Simulation summary

According to r2SCAN, the Tc-Al compound Tc$_{2}$Al$_{3}$ in P-3m1 has a unit cell volume of 82.25 Å³ and a number of formula units Z of 1.